{"formula": "cubic AlRuWTi", "sg": "F-43m", "xc": "AM05", "unit-cell volume [Å³]": 235.7, "number of formula units Z": 4, "volume per atom [Å³]": 14.73}
{"formula": "tetragonal V3MnO4", "sg": "I4/mmm", "xc": "r²SCAN+U", "unit-cell volume (Z = 2) [Å³]": 163.8}
{"formula": "tetragonal Rh4Cr3Mo", "sg": "I4/mmm", "xc": "DFT (r2SCAN)", "unit cell volume (16 atoms) [Å³]": 221.3}
{"formula": "FrNa2SbS4", "sg": "I-42m", "xc": "r²SCAN+rVV10", "conventional cell volume (16 atoms) [Å³]": 480.6}
{"formula": "Cs6I3Cl2F", "sg": "C2/m", "xc": "r²SCAN+rVV10", "cell volume (Z = 2) [Å³]": 1070}
{"formula": "orthorhombic HgZn3Pd4La2", "sg": "C222", "xc": "DFT (PBEsol)", "unit-cell volume [Å³]": 390.1, "number of atoms in the cell": 20}
{"formula": "monoclinic Hg3SeS2", "sg": "C2", "xc": "HSEsol", "unit cell volume (Z = 2) [Å³]": 293.4, "volume per atom [Å³]": 24.45}
{"formula": "RuPtAl2", "sg": "P4/mmm", "xc": "vdW-DF2", "unit-cell volume [Å³]": 59.01, "number of atoms in the cell": 4}
{"formula": "orthorhombic Pt4NaAs2", "sg": "Amm2", "xc": "DFT (r2SCAN)", "unit cell volume (14 atoms) [Å³]": 283.5}
{"formula": "tetragonal WGeSi", "sg": "I4mm", "xc": "DFT (r2SCAN)", "volume of the unit cell [Å³]": 85.33, "number of formula units Z": 2, "volume per atom [Å³]": 14.22}
{"formula": "tetragonal AuNiTi2", "sg": "P4mm", "xc": "DFT-LDA", "unit cell volume [Å³]": 57.36, "number of atoms in the cell": 4}
{"formula": "rhombohedral PtBeF6", "sg": "R-3", "xc": "DFT (r2SCAN)", "unit cell volume (hexagonal axes) [Å³]": 244.3, "number of formula units Z": 3}